| compound | theory | remark | density [g/cm^3] |
|---|---|---|---|
| a-In23Zn21.2O55.8 | r2SCAN+rVV10 | a learned potential made the glass | 6.39 |